First-principles data

| formula | symmetry | system | method | remark | result |
|---|---|---|---|---|---|
| TlZnMoF<sub>6</sub> | No. 74 | - | r2SCAN+U shifted to the HSE06 gap | - | long-wavelength refractive index 1.64; high-frequency dielectric constant 2.70; real part of the complex refractive index at 589 nm 1.67; Δn (long-wavelength limit) 0.018; birefringence (λ = 589 nm) 0.024; Abbe no. 30 |
| AgGe<sub>2</sub>AsS<sub>6</sub> | No. 15 | - | HSE | - | calculated energy gap 1.97 eV |
| Y3Sc | Imm2 | - | r²SCAN | - | nearest-neighbour bond length d(Y–Sc) 3.49 Å; d<sub>NN</sub>(Y–Y) 3.50 Å |
| FeTi<sub>4</sub>S<sub>8</sub> | No. 12 | - | r²SCAN | - | width of the magnon spectrum 78 meV |
| ZrF<sub>4</sub> | No. 14 | F<sub>i</sub> | HSE | - | transition level ε(+/0) measured from the VBM 1.39 eV; transition level ε(+/0) measured down from the CBM 6.45 eV; transition level ε(0/-) measured from the VBM 2.39 eV; transition level ε(0/-) measured down from the CBM 5.45 eV |
| GeSnO<sub>2</sub>Br<sub>2</sub> | No. 99 | - | r2SCAN+rVV10 | - | formation energy per atom -1.07 eV atom⁻¹ |
| CeYbS<sub>3</sub> | No. 63 | - | r²SCAN | - | occupation n_5d per Ce atom 1.8; occupation n_4f per Ce atom 1.0; occupation n_5d per Yb atom 1.8; occupation n_4f per Yb atom 13.3; E<sub>F</sub>-referenced center of mass of the occupied Yb 4f partial DOS -1.26 eV |
| Si-H glass (11 at.% H, balance Si, density 2.263 g/cm³) | - | - | r2SCAN+rVV10 | a learned potential made the glass | vibrational specific heat (harmonic, T = 500 K) 0.874 J/g·K; vibrational specific heat (harmonic, T = 600 K) 0.902 J/g·K |
| KBaRuH<sub>6</sub> | No. 119 | - | r²SCAN | the magnetic order is undecided | magnetic moment 0.11 μB/atom |
| CaRu2 | P63/mmc | - | r²SCAN | - | d<sub>NN</sub>(Ru–Ru) 2.56 Å; nearest-neighbour bond length d(Ca–Ru) 3.10 Å |
| CaNi<sub>4</sub>Sn<sub>2</sub> | No. 140 | V<sub>Ca</sub><sup>×</sup>, in the calcium-rich limit | r²SCAN | - | formation energy before relaxation 2.99 eV; total moment difference (final − initial) 0.0 Bohr magnetons |
| Ag(100) on a BiOCl(001) substrate | - | - | r2SCAN+rVV10 | this method failed a lab check: work of separation | work of separation 0.451 J m⁻² |
| YCoB<sub>2</sub> | No. 62 | at a temperature of 600 K | r²SCAN | - | lattice thermal conductivity κ<sub>L</sub> of an individual 100 nm crystallite along the a axis 7.2 W/m-K; κ<sub>L</sub> ∥ b (within one 100 nm grain) 8.4 W/m-K; phonon thermal conductivity in the c direction inside one 100 nm grain 7.7 W/m-K |
| UFeC<sub>2</sub> | No. 129 | spin-restricted | r²SCAN | - | mean atomic volume 10.9 A^3/atom |
| OsSe<sub>2</sub>Br<sub>12</sub> | No. 12 | - | r2SCAN+rVV10 | - | average Bader charge of Os 1.13 e; average Bader charge of Se 0.84 e; average Bader charge of Br -0.23 e |
| Ti3Mn2Fe | P4/mmm | +3% biaxial strain in the (001) plane | PBEsol+SOC | - | calculated energy gap 0.00 eV |